PBEsol, harmonic, at constant volume gives rhombohedral Hf$_2$BiRbO$_6$ [R3, rhombohedral] an isochoric heat capacity at T = 298 K from harmonic lattice dynamics (DFT-PBEsol) of 207 J/(mol K).

GGA-PBEsol gives L12 Pd$_3$Ti a min. optical phonon freq. at Γ (imag. as negative) of 143.4 cm-1, a directionally averaged linear coefficient of thermal expansion (CTE) at room temperature of 10.08 ppm/K, a Grüneisen parameter at room temperature of 2.296, a C$_p$ at room temperature of 97.48 J/(mol K) and an entropy at 298.15 K of 132.32 J/(mol K).

GGA-PBEsol gives hexagonal K$_3$Sb an entropy at 298.15 K of 204.00 J/(mol K).

GGA-PBEsol predicts that Al4SbP3 [P-43m] has a directionally averaged linear coefficient of thermal expansion (CTE) at room temperature of 3.440 ppm/K, a Grüneisen parameter at room temperature of 0.496, a C$_p$ at room temperature of 170.88 J/(mol K) and an entropy at 298.15 K of 194.88 J/(mol K).

PET-OMAD, quasi-harmonic to first order, at constant pressure (on a structure that the potential relaxed and DFT didn't) gives BaBiO2I [Cmcm] a heat capacity at constant pressure at 300 K by a learned potential of 115.5 J/(mol K).

GGA-PBEsol predicts that rocksalt HfN [Fm$\bar{3}$m, cubic] has a directionally averaged linear coefficient of thermal expansion (CTE) at room temperature of 6.060 ppm/K, a Grüneisen parameter at room temperature of 1.831, a C$_p$ at room temperature of 40.08 J/(mol K) and an entropy at 298.15 K of 44.20 J/(mol K). Experiment gives it a linear thermal expansion coefficient of 6.9 10⁻⁶/K (293 to 1373 K, porosity 3.1%), a heat capacity of 39.4 J/(mol K) (298.15 K) and a standard entropy of 45.2 J/(mol K) (cubic, 298 K).

DFT-LDA predicts that tetragonal Na$_2$IBr [P4/mmm, tetragonal] has a directionally averaged linear coefficient of thermal expansion (CTE) at room temperature of 37.98 ppm/K, a Grüneisen parameter at room temperature of 1.832, a C$_p$ at room temperature of 103.32 J/(mol K) and an entropy at 298.15 K of 181.40 J/(mol K).

GGA-PBEsol predicts that cubic Li$_4$BrCl$_3$ [Pm$\bar{3}$m, cubic] has a directionally averaged linear coefficient of thermal expansion (CTE) at room temperature of 45.87 ppm/K, a Grüneisen parameter at room temperature of 2.050, a C$_p$ at room temperature of 200.88 J/(mol K) and an entropy at 298.15 K of 251.04 J/(mol K).

r2SCAN, quasi-harmonic to first order, at constant pressure, with the electrons' part, if any gives tetragonal AlReSi [I4mm, tetragonal] a heat capacity at constant pressure at room temperature (r2SCAN) of 64.2 J/(mol K).

a learned potential, harmonic, at constant volume, on a structure that the potential relaxed and DFT didn't predicts that cubic OsGdCaH$_6$ [F$\bar{4}$3m, cubic] (element: H) has a MLIP harmonic C$_V$(298 K) of 108.9 J/(mol K).

PBEsol, quasi-harmonic to first order, at constant pressure, with the electrons' part, if any gives orthorhombic TlYb$_2$ [Pnma, orthorhombic] an isobaric heat capacity C$_p$ at room temperature (PBEsol) of 79.8 J/(mol K).

r2SCAN, harmonic predicts that hexagonal Nb$_3$AsTe$_3$ [P6$_3$/m, hexagonal] has a r2SCAN phonon entropy S$_{ph}$(298 K) of 243.6 J/(mol K), a min. cell-doubling phonon freq. (r2SCAN, imaginary as negative) of 29 cm-1, a highest Γ-point phonon frequency without LO-TO splitting (r2SCAN) of 247 cm-1, a first moment of the normalized r2SCAN phonon density of states of 157 cm-1, a phonon zero-point energy computed with the r2SCAN functional of 29.1 meV/atom and a r2SCAN imaginary soft-mode frequency (most negative value, 0 if none) of 0 cm-1.

PET-OMAD-S (machine-learned potential) gives YSc3Ni4Bi4 [P-43m] a directionally averaged linear coefficient of thermal expansion (CTE) at room temperature of 12.03 ppm/K, a Grüneisen parameter at room temperature of 1.721, a C$_p$ at room temperature of 289.9 J/(mol K) and an entropy at 298.15 K of 421.1 J/(mol K).

PBEsol, harmonic, at constant volume gives orthorhombic CdYCsSe$_3$ [Cmcm, orthorhombic] (element: Cs) an isochoric heat capacity at T = 298 K from harmonic lattice dynamics (DFT-PBEsol) of 145.2 J/(mol K).

r2SCAN, harmonic gives tetragonal ThYSbTe [P4/mmm, tetragonal] an upper-to-lower edge frequency ratio of the lowest phonon band gap (r2SCAN, 1 if no gap) of 1, a phonon zero-point energy computed with the r2SCAN functional of 19.5 meV/atom and a r2SCAN phonon entropy S$_{ph}$(298 K) of 179.6 J/(mol K).

PET-OMAD-S (machine-learned potential) predicts that tetragonal Al$_2$ZnSe$_4$ [I$\bar{4}$, tetragonal] has a min. optical phonon freq. at Γ (imag. as negative) of 79.40 cm-1, a directionally averaged linear coefficient of thermal expansion (CTE) at room temperature of 9.440 ppm/K, a Grüneisen parameter at room temperature of 0.724, a C$_p$ at room temperature of 160.79 J/(mol K) and an entropy at 298.15 K of 230.72 J/(mol K).

PBEsol, harmonic gives cubic AlRbCs$_2$F$_6$ [Fm$\bar{3}$m, cubic] a PBEsol first phonon gap edge ratio (upper/lower, 1 if gapless) of 1.05, a ZPE (PBEsol) of 40.9 meV/atom and a PBEsol vibrational entropy S$_{vib}$ at 298 K of 341 J/(mol K).

GGA-PBEsol predicts that B32 AlLi has a min. optical phonon freq. at Γ (imag. as negative) of 272.5 cm-1, a directionally averaged linear coefficient of thermal expansion (CTE) at room temperature of 20.52 ppm/K, a Grüneisen parameter at room temperature of 1.341, a C$_p$ at room temperature of 44.62 J/(mol K) and an entropy at 298.15 K of 45.62 J/(mol K). As measured, AlLi (Fd-3m) has a standard entropy of 46.9 J/(mol K) (298 K).

a learned potential, harmonic, at constant volume, on a structure that the potential relaxed and DFT didn't gives tetragonal Al$_2$Pt$_2$Ba [I4/mmm, tetragonal] a MLIP harmonic C$_V$(298 K) of 117.0 J/(mol K).

r2SCAN+rVV10, quasi-harmonic to first order, at constant pressure gives orthorhombic Ag$_2$Te [P2$_1$2$_1$2$_1$, orthorhombic] a heat capacity at constant pressure at room temperature (r2SCAN) of 75.9 J/(mol K). Experimentally, Ag2Te (P21/c) has a heat capacity of 87.5 J/(mol K) (298 K).

GGA-PBEsol predicts that tetragonal AlSc$_3$N$_4$ [I4/mmm, tetragonal] has a directionally averaged linear coefficient of thermal expansion (CTE) at room temperature of 11.36 ppm/K, a linear thermal expansion coefficient perpendicular to the c axis at room temperature of 14.65 ppm/K, a linear thermal expansion coefficient parallel to the c axis at room temperature of 4.785 ppm/K, a Grüneisen parameter at room temperature of 2.539, a C$_p$ at room temperature of 153.68 J/(mol K) and an entropy at 298.15 K of 125.84 J/(mol K).

PBEsol, quasi-harmonic to first order, at constant pressure, with the electrons' part, if any predicts that cubic RuP$_3$ [Im$\bar{3}$, cubic] has an isobaric heat capacity C$_p$ at room temperature (PBEsol) of 88.4 J/(mol K).

GGA-PBEsol predicts that rhombohedral Nb$_2$LiNaO$_6$ [R3, rhombohedral] has a directionally averaged linear coefficient of thermal expansion (CTE) at room temperature of 20.27 ppm/K, a Grüneisen parameter at room temperature of 1.682, a C$_p$ at room temperature of 198.2 J/(mol K) and an entropy at 298.15 K of 196.5 J/(mol K).

PET-OMAD-S (machine-learned potential) gives wurtzite BP (at p = 8 GPa) an entropy at 298.15 K of 20.90 J/(mol K). In the lab, BP (F-43m) at ambient pressure shows a standard entropy of 27 J/(mol K).

PBEsol, harmonic, at constant volume predicts that tetragonal Pd$_2$LuGe$_2$ [I4/mmm, tetragonal] (element: Ge) has an isochoric heat capacity at T = 298 K from harmonic lattice dynamics (DFT-PBEsol) of 119.0 J/(mol K).

PET-OMAD-S (machine-learned potential) gives monoclinic Zn$_3$CdSe$_4$ [Cm, monoclinic] a min. optical phonon freq. at Γ (imag. as negative) of 39.38 cm-1, a directionally averaged linear coefficient of thermal expansion (CTE) at room temperature of 6.690 ppm/K, a Grüneisen parameter at room temperature of 0.706, a C$_p$ at room temperature of 191.20 J/(mol K) and an entropy at 298.15 K of 308.16 J/(mol K).

GGA-PBEsol predicts that NaAlSi [P4/nmm] (at 4 GPa) has a min. optical phonon freq. at Γ (imag. as negative) of 120.8 cm-1, a directionally averaged linear coefficient of thermal expansion (CTE) at room temperature of 13.62 ppm/K, a linear thermal expansion coefficient perpendicular to the c axis at room temperature of 12.59 ppm/K, a linear thermal expansion coefficient parallel to the c axis at room temperature of 15.69 ppm/K, a Grüneisen parameter at room temperature of 1.246 and a C$_p$ at room temperature of 68.04 J/(mol K).

a learned potential, harmonic, on a structure that the potential relaxed and DFT didn't gives Re3SnAs6 [Fmm2] (element: Sn) a frequency of the softest zone-centre optic mode with a machine-learning interatomic potential (negative when imaginary) of 86 cm-1, a highest Γ-point phonon frequency without LO-TO splitting (machine-learning potential) of 287 cm-1, a maximum phonon frequency (machine-learning potential) of 294 cm-1, a zero-point vibrational energy (ZPVE) from a machine-learning interatomic potential of 35.3 meV/atom, a vibrational entropy at 298 K by a learned potential of 295 J/(mol K) and an average vibrational frequency of Sn from a machine-learning potential of 155 cm-1.

PET-OMAD-S (machine-learned potential) predicts that rutile GeO$_2$ [P4$_2$/mnm, tetragonal] has a min. optical phonon freq. at Γ (imag. as negative) of 123.0 cm-1, a directionally averaged linear coefficient of thermal expansion (CTE) at room temperature of 5.363 ppm/K, a linear thermal expansion coefficient perpendicular to the c axis at room temperature of 6.946 ppm/K, a linear thermal expansion coefficient parallel to the c axis at room temperature of 2.195 ppm/K, a Grüneisen parameter at room temperature of 1.161 and a C$_p$ at room temperature of 52.50 J/(mol K). In the lab, it shows a linear thermal expansion coefficient of 4.51 10⁻⁶/K (tetragonal, 300 K, directional average), a linear thermal expansion coefficient of 6.1 10⁻⁶/K (rutile, in the basal plane, 298 K), a linear thermal expansion coefficient of 1.61 10⁻⁶/K (tetragonal, along c, 300 K), a Grüneisen parameter of 1.166 (rutile, 293 K, thermal, from Hill average bulk modulus, ultrasonic pulse) and a heat capacity of 50.166 J/(mol K) (crII, 298.15 K).

PBEsol, harmonic predicts that rhombohedral Ca$_2$BN$_5$ [R$\bar{3}$m, rhombohedral] has a PBEsol first phonon gap edge ratio (upper/lower, 1 if gapless) of 1.31, a ZPE (PBEsol) of 93.5 meV/atom, a PBEsol vibrational entropy S$_{vib}$ at 298 K of 166.4 J/(mol K) and an isochoric heat capacity at T = 298 K from harmonic lattice dynamics (DFT-PBEsol) of 138.4 J/(mol K).

GGA-PBEsol predicts that cubic PtAg$_3$ [Pm$\bar{3}$m, cubic] has a directionally averaged linear coefficient of thermal expansion (CTE) at room temperature of 13.29 ppm/K, a Grüneisen parameter at room temperature of 2.423, a C$_p$ at room temperature of 100.40 J/(mol K) and an entropy at 298.15 K of 160.56 J/(mol K).

r2SCAN, harmonic predicts that Ba2PdRhN2 [Pmmm] has an upper-to-lower edge frequency ratio of the lowest phonon band gap (r2SCAN, 1 if no gap) of 1.16, a phonon zero-point energy computed with the r2SCAN functional of 43.9 meV/atom and a r2SCAN phonon entropy S$_{ph}$(298 K) of 194.4 J/(mol K).